Calculations on BiP$_2$O$_7$ [P2$_1$, No. 4] with DFT-r2SCAN yield a ρλ along the worst axis of 480 ×10⁻¹⁶ Ω m².
Calculations on Pt5TlSi [P4/mmm] with DFT-r2SCAN yield a ρλ along the worst axis of 17.5 ×10⁻¹⁶ Ω m².
With DFT-r2SCAN, we obtain for Pd$_8$GaTe$_2$ [Immm, No. 71] a ρλ along the worst axis of 25.0 ×10⁻¹⁶ Ω m².
With DFT-r2SCAN, we obtain for Hf$_4$GeC$_3$ [P6$_3$/mmc, No. 194] a ρλ along the worst axis of 19.4 ×10⁻¹⁶ Ω m².
With DFT-r2SCAN, we obtain for TaRuPdPt [Pmmm, No. 47] a ρλ along the worst axis of 17.5 ×10⁻¹⁶ Ω m².
Calculations on dititanium carbide [P$\bar{3}$m1, No. 164] with DFT-r2SCAN yield a ρλ along the worst axis of 24.9 ×10⁻¹⁶ Ω m².
Calculations on MnRh$_6$Zn [P4/mmm, No. 123] with DFT-r2SCAN yield a ρλ along the worst axis of 9.42 ×10⁻¹⁶ Ω m².
With DFT-r2SCAN, we obtain for Fe$_5$ZnAl$_6$ [Cmmm, No. 65] a ρλ along the worst axis of 28.8 ×10⁻¹⁶ Ω m² and a current spin polarisation P of -45 %.
With DFT-r2SCAN, we obtain for Y$_3$NiIn$_2$Ga$_3$ [P$\bar{6}$2m, No. 189] a ρλ along the worst axis of 37.9 ×10⁻¹⁶ Ω m².
With DFT-r2SCAN, we obtain for Pd$_8$AgTe$_2$ [Cm, No. 8] a ρλ along the worst axis of 28.2 ×10⁻¹⁶ Ω m².
With DFT-r2SCAN, we obtain for MgPdIn [I4mm, No. 107] a ρλ along the worst axis of 17.8 ×10⁻¹⁶ Ω m².
With DFT-r2SCAN, we obtain for BaLaPd$_2$Sn$_4$ [Amm2, No. 38] a ρλ along the worst axis of 40.2 ×10⁻¹⁶ Ω m².
With DFT-r2SCAN, we obtain for Ca$_2$NiB$_{10}$ [Pbam, No. 55] a ρλ along the worst axis of 137 ×10⁻¹⁶ Ω m².
With DFT-r2SCAN, we obtain for Mg$_2$HfTa$_3$N$_6$ [C2/m, No. 12] a ρλ along the worst axis of 31.5 ×10⁻¹⁶ Ω m².
With DFT-r2SCAN, we obtain for MnZn2Ga [I4/mmm] a ρλ along the worst axis of 10.0 ×10⁻¹⁶ Ω m².
Calculations on HfCrSi [P-62m] with DFT-r2SCAN yield a ρλ along the worst axis of 77.0 ×10⁻¹⁶ Ω m² and a current spin polarisation P of 23 %.